DFT results

NbRh (P4/mmm) by revPBE -> volume of the conventional unit cell (2 atoms) 32.34 Å³
TiSe2S (P21/m) by r²SCAN+rVV10 -> unit-cell volume (Z = 2) 164.6 Å³, volume per atom 20.58 Å³
FeB-type MnB (Pnma) by GGA-PBEsol -> volume of the conventional unit cell 64.56 Å³, number of atoms in the cell 8
TaMoB2 (R-3m) by MACE-MPA-0 (machine-learned potential) -> unit cell volume (hexagonal axes) 140.0 Å³, number of formula units Z 3, volume per atom 11.66 Å³
Y2PdGeSi (C2/m) by r2SCAN meta-GGA -> cell volume (Z = 4) 406.2 Å³
GaTi4S8 (F-43m) by r2SCAN meta-GGA -> cell volume V (Z = 4) 999.4 Å³
Cu6ZnSn (R-3m) by r2SCAN meta-GGA -> conventional cell volume (hexagonal axes, Z = 3) 311.8 Å³
BaAu2P (I-4m2) by r²SCAN+rVV10 -> unit cell volume (Z = 2) 194.0 Å³
Ga8P7Sb (I-42m) by PET-OMat-S (machine-learned potential) -> volume of the conventional unit cell 699.6 Å³, number of formula units Z 2, volume per atom 21.86 Å³
YAgZnAl (F-43m) by r2SCAN meta-GGA -> conventional cell volume (16 atoms) 301.6 Å³
Be3ZnTe2S2 (Cmm2) by B1WC -> unit-cell volume (Z = 2) 306.1 Å³
CsCl-type VMn by r2SCAN meta-GGA -> unit-cell volume (Z = 1) 26.34 Å³
Zr4Co7Ga (Amm2) by r2SCAN meta-GGA -> unit cell volume 344.2 Å³, number of atoms in the cell 24, volume per atom 14.34 Å³
In2Ga2S2TeSe (Pm) by DFT-LDA -> volume of the unit cell 189.8 Å³, number of formula units Z 1
TiCrI6 (R3) by rVV10 -> conventional cell volume (hexagonal axes) 837.2 Å³, number of atoms in the cell 24
calcite-type ScBO3 (R-3c) by GGA-PBEsol -> cell volume V (hexagonal axes) 298.0 Å³, number of formula units Z 6
FeCoZnSi (F-43m) by BLYP -> unit cell volume 204.8 Å³, number of formula units Z 4, volume per atom 12.80 Å³
TaIrCu2Ni2 (Imm2) by SevenNet-l3i5 (machine-learned potential) -> conventional cell volume (12 atoms) 150.4 Å³
CaZn2P2 (P-3m1) by PET-OMAD-S (machine-learned potential) -> volume of the unit cell 92.50 Å³, number of atoms in the cell 5
Ba3SrZn2O6 (C2) by MACE-MPA-0 (machine-learned potential) -> unit cell volume 421.7 Å³, number of formula units Z 2
Zr4Ru (I4/m) by HSE06 hybrid DFT -> unit-cell volume (Z = 2) 206.8 Å³, volume per atom 20.68 Å³
B2 LiHg by LAK -> volume of the conventional unit cell (Z = 1) 41.31 Å³, volume per atom 20.66 Å³
Fe2NiB (Pnma) by PET-OMat-S (machine-learned potential) -> unit cell volume (16 atoms) 154.4 Å³
AlP (P63/mmc) by optB88-vdW -> volume of the unit cell 103.2 Å³, number of formula units Z 2
Sc2CuAl3 (Cm) by MACE-MPA-0 (machine-learned potential) -> cell volume V 212.2 Å³, number of formula units Z 2, volume per atom 17.69 Å³
NaAlH2 (Cmcm) by HSE06 hybrid DFT -> unit-cell volume 251.8 Å³, number of atoms in the cell 16
Nb9Se (P21/m) by r2SCAN meta-GGA -> unit cell volume (20 atoms) 359.6 Å³
CsLuCd3Te5 (R3m) by r2SCAN meta-GGA -> cell volume V (hexagonal axes) 1102 Å³, number of formula units Z 3, volume per atom 36.72 Å³
double perovskite Ba2ZnMoO6 by DFT-LDA -> volume of the conventional unit cell (40 atoms) 508.0 Å³
Pt3Au2Ga2 (R-3m) by PET-OMat-S (machine-learned potential) -> conventional cell volume (hexagonal axes) 357.7 Å³, number of atoms in the cell 21
SrMgAu2Si2 (P-3m1) by r2SCAN meta-GGA -> unit cell volume 122.0 Å³, number of formula units Z 1
GeH (P-3m1) by r²SCAN+rVV10 -> volume of the unit cell 68.56 Å³, number of atoms in the cell 4